* Nb$_4$SnGeC$_2$ [P$\bar{6}$m2]: r2SCAN unit cell volume 121.0 Å³, number of atoms in the cell 8
* Mo6Ni3IrN2 [P21]: r2SCAN unit cell volume (24 atoms) 295.2 Å³
* MoPd$_3$ [P6$_3$/mmc]: PET-OMat-S (machine-learned potential) unit cell volume (Z = 2) 121.1 Å³
* Cu$_2$SnPS$_4$F [P2$_1$]: r²SCAN+rVV10 unit cell volume 334.6 Å³, number of atoms in the cell 18, volume per atom 18.59 Å³
* BaPbSn2O6 [P42/mcm]: PBE unit cell volume (20 atoms) 287.5 Å³
* Co3Ag [I4/mmm]: MACE-MPA-0 (machine-learned potential) unit cell volume (Z = 2) 101.7 Å³, volume per atom 12.72 Å³
* Mg2Si2As3P [C2]: r2SCAN unit cell volume 363.5 Å³, number of formula units Z 2
* Li2VO3 [Cc]: PBE unit cell volume 203.8 Å³, number of atoms in the cell 24, volume per atom 8.494 Å³
* HfTi$_3$N$_4$ [Cmmm]: LDA unit cell volume 153.7 Å³, number of formula units Z 2
* niobium hemicarbide (Nb$_2$C) [P$\bar{3}$m1]: PET-OMat-S (machine-learned potential) unit cell volume 42.91 Å³, number of atoms in the cell 3, volume per atom 14.30 Å³
* HfCu$_2$Ni [Pmn2$_1$]: r2SCAN unit cell volume 107.5 Å³, number of formula units Z 2
* L12 Ag$_3$Au: PET-OMAD-S (machine-learned potential) unit cell volume (Z = 1) 66.59 Å³